Task: estimate the DFT-r2SCAN result for a two-dimensional (2D) nanosheet of Cl6 Cu2 Te1.
Answer: lattice constant a 6.513 Å and height between the outermost atoms 2.973 Å

Q: What does DFT-r2SCAN give for rhombohedral F8 Hg1 K6 [R-3]?
A: The mean Bader basin volume (K) is 18.7 Å³, the mean Bader basin volume (Hg) is 17.5 Å³ and the mean Bader basin volume (F) is 16.6 Å³.

Task: estimate the DFT-r2SCAN result for trigonal Ge2 S1 Sn4 Te5 [P3m1].
Answer: mean electron effective mass 0.28 electron masses

Q: What does DFT-r2SCAN give for orthorhombic In1 Lu1 Rh1 [Pnma]?
A: The colour CIELAB (L*) is 77, the colour CIELAB (a*) is 2, the colour CIELAB (b*) is -6 and the colour CIELAB (C*) is 6.